4H-Ag was studied in linear response in r²SCAN, where its r2SCAN e-ph coupling parameter λ (incl. SOC correction, if any) equals 0.15. Cu7Ag in P4/mmm (spin-orbit: if heavy) was studied in linear response in r²SCAN, where its r2SCAN e-ph coupling parameter λ (incl. SOC correction, if any) equals 0.15.